Task: estimate the DFT-r2SCAN result for Zr3Au2Zn4 in C2/m.
Answer: unscreened plasma frequency 3.90 eV, √⟨v_F²⟩ 4.19 ×10⁵ m/s, figure of merit ρ_0λ 14.5 ×10⁻¹⁶ Ω m², lowest Drude plasma frequency 3.17 eV, maximum plasma frequency 5.03 eV and ρλ product along the best axis 8.99 ×10⁻¹⁶ Ω m²

Q: What does DFT-r2SCAN give for CaAg4Au4 in I4/mmm?
A: The unscreened plasma frequency is 6.07 eV, the √⟨v_F²⟩ is 9.31 ×10⁵ m/s, the figure of merit ρ_0λ is 13.3 ×10⁻¹⁶ Ω m², the lowest Drude plasma frequency is 5.53 eV, the maximum plasma frequency is 6.33 eV and the ρλ product along the best axis is 12.4 ×10⁻¹⁶ Ω m².